First-principles data

crystal	space group	theory	remark	result
Ag₃SbS₄	Pmn2₁	r2SCAN + SOC	The undoped crystal's own electrons and holes change the coefficient by 10 μV/K or more up to 10¹⁸ per cm³ at 600 K and up to 10¹⁹ at 900 K, and the second set's often at heavier doping and lower temperature too. Those values, of which some even have their sign reversed, hang on the gap, and on giving electrons and holes the same relaxation time. r2SCAN usually makes a gap too narrow. HSE06 gives these bands a gap of 1.20 eV	relaxation-time-normalized electrical conductivity of the undoped crystal parallel to the a axis at 600 K 0.033 ×10¹⁸ per Ω m s; relaxation-time-normalized electrical conductivity of the undoped crystal parallel to the a axis at 900 K 0.31 ×10¹⁸ per Ω m s; σ_b/τ (undoped, 300 K) 6.8e-05 ×10¹⁸ per Ω m s; σ_b/τ (undoped, 600 K) 0.029 ×10¹⁸ per Ω m s; σ_b/τ (undoped, 900 K) 0.28 ×10¹⁸ per Ω m s
Zn2Si2SbAs3	C2	r2SCAN + SOC	The undoped crystal's own electrons and holes change the coefficient by 10 μV/K or more up to 10¹⁸ per cm³ at 900 K, and the second set's often at heavier doping and lower temperature too. Those values hang on the gap, and on giving electrons and holes the same relaxation time. r2SCAN usually makes a gap too narrow. HSE06 gives these bands a gap of 1.29 eV	undoped electrical conductivity over relaxation time along the best-conducting direction at 600 K 0.00028 ×10¹⁸ per Ω m s; undoped electrical conductivity over relaxation time along the best-conducting direction at 900 K 0.014 ×10¹⁸ per Ω m s; second-largest eigenvalue of the σ/τ tensor at zero doping and 600 K 0.00028 ×10¹⁸ per Ω m s; second-largest eigenvalue of the σ/τ tensor at zero doping and 900 K 0.014 ×10¹⁸ per Ω m s; smallest principal value of intrinsic σ/τ at 600 K 0.00025 ×10¹⁸ per Ω m s; smallest principal value of intrinsic σ/τ at 900 K 0.012 ×10¹⁸ per Ω m s
Cu₂HgSnSe₂S₂	C2	r2SCAN + SOC	The undoped crystal's own electrons and holes change the coefficient by 10 μV/K or more up to 10¹⁹ per cm³ at 300 K, up to 10²⁰ at 600 K and up to 10²⁰ at 900 K, and the second set's often at heavier doping and lower temperature too. Those values, of which some even have their sign reversed, hang on the gap, and on giving electrons and holes the same relaxation time. r2SCAN can close a real gap. HSE06 gives these bands a gap of 0.49 eV	undoped conductivity σ divided by scattering time τ at 300 K 0.80 ×10¹⁸ per Ω m s; undoped conductivity σ divided by scattering time τ at 600 K 2.2 ×10¹⁸ per Ω m s; undoped conductivity σ divided by scattering time τ at 900 K 4.2 ×10¹⁸ per Ω m s
Hf₂TiNi₄Sb₄	I-42m	HSE06 + SOC	-	undoped conductivity σ divided by scattering time τ at 600 K 0.0093 ×10¹⁸ per Ω m s; undoped conductivity σ divided by scattering time τ at 900 K 0.18 ×10¹⁸ per Ω m s
KInTe2	I4/mcm	HSE06 + SOC	-	relaxation-time-normalized electrical conductivity of the undoped crystal parallel to the a axis at 900 K 0.00038 ×10¹⁸ per Ω m s; conductivity-to-relaxation-time ratio (undoped, c direction, 900 K) 0.00060 ×10¹⁸ per Ω m s
As₂S₃	C2/m	r2SCAN + SOC	The undoped crystal's own electrons and holes change the coefficient by 10 μV/K or more up to 10¹⁹ per cm³ at 900 K, and the second set's often at heavier doping and lower temperature too. Those values hang on the gap, and on giving electrons and holes the same relaxation time. r2SCAN usually makes a gap too narrow	undoped conductivity σ divided by scattering time τ at 600 K 0.0014 ×10¹⁸ per Ω m s; undoped conductivity σ divided by scattering time τ at 900 K 0.056 ×10¹⁸ per Ω m s
AsSe₂	C2	HSE06 + SOC	-	undoped conductivity σ divided by scattering time τ at 900 K 0.00029 ×10¹⁸ per Ω m s
CuN3	I41/amd	r2SCAN + SOC	The undoped crystal's own electrons and holes change the coefficient by 10 μV/K or more up to 10¹⁸ per cm³ at 900 K, and the second set's often at heavier doping and lower temperature too. Those values hang on the gap, and on giving electrons and holes the same relaxation time. r2SCAN usually makes a gap too narrow. HSE06 gives these bands a gap of 2.03 eV	undoped conductivity σ divided by scattering time τ at 600 K 0.00015 ×10¹⁸ per Ω m s; undoped conductivity σ divided by scattering time τ at 900 K 0.011 ×10¹⁸ per Ω m s
Cu₂MgS₂	P-3m1	r2SCAN + SOC	-	relaxation-time-normalized electrical conductivity of the undoped crystal parallel to the a axis at 900 K 0.0018 ×10¹⁸ per Ω m s; conductivity-to-relaxation-time ratio (undoped, c direction, 900 K) 0.0026 ×10¹⁸ per Ω m s
BiCuP₂Se₆	R-3	r2SCAN + SOC	The undoped crystal's own electrons and holes change the coefficient by 10 μV/K or more up to 10¹⁸ per cm³ at 900 K, and the second set's often at heavier doping and lower temperature too. Those values hang on the gap, and on giving electrons and holes the same relaxation time. r2SCAN usually makes a gap too narrow	relaxation-time-normalized electrical conductivity of the undoped crystal parallel to the a axis at 900 K 0.0071 ×10¹⁸ per Ω m s; conductivity-to-relaxation-time ratio (undoped, c direction, 900 K) 0.0015 ×10¹⁸ per Ω m s
DyAs	Fm-3m	r2SCAN + SOC	The undoped crystal's own electrons and holes change the coefficient by 10 μV/K or more up to 10²⁰ per cm³ at 300 K, up to 10²¹ at 600 K and up to 10²¹ at 900 K, and the second set's often at heavier doping and lower temperature too. Those values, of which some even have their sign reversed, hang on the overlap, and on giving electrons and holes the same relaxation time. r2SCAN can close a real gap. In the DFT code and without spin-orbit coupling, HSE06 gives these bands no gap	undoped conductivity σ divided by scattering time τ at 300 K 79 ×10¹⁸ per Ω m s; undoped conductivity σ divided by scattering time τ at 600 K 81 ×10¹⁸ per Ω m s; undoped conductivity σ divided by scattering time τ at 900 K 84 ×10¹⁸ per Ω m s
YBiO₄	C2/c	r2SCAN + SOC	The undoped crystal's own electrons and holes change the coefficient by 10 μV/K or more up to 10¹⁸ per cm³ at 900 K, and the second set's often at heavier doping and lower temperature too. Those values hang on the gap, and on giving electrons and holes the same relaxation time. r2SCAN usually makes a gap too narrow. HSE06 gives these bands a gap of 2.27 eV	undoped electrical conductivity over relaxation time along the best-conducting direction at 900 K 0.0054 ×10¹⁸ per Ω m s; second-largest eigenvalue of the σ/τ tensor at zero doping and 900 K 0.0039 ×10¹⁸ per Ω m s; smallest principal value of intrinsic σ/τ at 900 K 0.0038 ×10¹⁸ per Ω m s
SrCdGe	Pnma	r2SCAN + SOC	The undoped crystal's own electrons and holes change the coefficient by 10 μV/K or more up to 10²⁰ per cm³ at 300 K, up to 10²⁰ at 600 K and up to 10²¹ at 900 K, and the second set's often at heavier doping and lower temperature too. Those values, of which some even have their sign reversed, hang on the overlap, and on giving electrons and holes the same relaxation time. r2SCAN can close a real gap. HSE06 gives these bands no gap	undoped conductivity σ divided by scattering time τ at 300 K 21 ×10¹⁸ per Ω m s; undoped conductivity σ divided by scattering time τ at 600 K 26 ×10¹⁸ per Ω m s; undoped conductivity σ divided by scattering time τ at 900 K 32 ×10¹⁸ per Ω m s
NaSrAs	P-62m	HSE06 + SOC	-	undoped conductivity σ divided by scattering time τ at 900 K 0.00026 ×10¹⁸ per Ω m s
ZnSiAsP	I2₁2₁2₁	r2SCAN + SOC	-	undoped conductivity σ divided by scattering time τ at 900 K 0.0016 ×10¹⁸ per Ω m s
InSbTe₂	R3m	HSE06 + SOC	-	undoped conductivity σ divided by scattering time τ at 300 K 7.7 ×10¹⁸ per Ω m s; undoped conductivity σ divided by scattering time τ at 600 K 12 ×10¹⁸ per Ω m s; undoped conductivity σ divided by scattering time τ at 900 K 20 ×10¹⁸ per Ω m s